Computed values

ordered Ba₀.₅Ca₀.₅PtGa₂ (Amm2)
functional: r²SCAN
volume: 22 Å³/atom

Cs2MoI3Br3 (P3m1), 1 + 1 superlattice
functional: r²SCAN
net magnetic moment: 0.2 μB/atom

Ca4N2ClI (R-3m), -1.2% biaxial strain in the (11-20) plane
functional: GGA-PBEsol
lowest optical phonon at the zone centre (negative if imaginary): 67.21 cm⁻¹

PRhTe (P2₁3)
functional: r²SCAN
electron density of states mass: 5.7 m_e
effective density of conduction states at 300 K: 3.4e+20 per cm³
distance to the next conduction band: 0.00 eV
hole mass: 0.33 m_e
hole density of states mass: 1.7 m_e
effective density of valence states at 300 K: 5.8e+19 per cm³

PdAuIn₄ intermetallic (P4/mmm)
functional: HSE12s+SOC
volume: 23 Å³/atom

C₄SiTiW₂ (P3m1)
functional: PET-MAD-S 1.6 (machine-learned potential)
volume: 12 Å³/atom

HfZrMoRh (P4mm), at 6 GPa
functional: GGA-PBEsol
lowest optical phonon at the zone centre (negative if imaginary): 100.6 cm⁻¹

silver manganese tin sulfide Ag₂MnSnS₄ (I4̄)
functional: r2SCAN and HSE06
remark: signs depend on the cell's orientation
piezoelectric stress coefficient (e14): 0.34 C/m²
piezoelectric stress coefficient (e15): -0.02 C/m²
piezoelectric stress coefficient (e31): 0.00 C/m²
piezoelectric stress coefficient (e36): 0.21 C/m²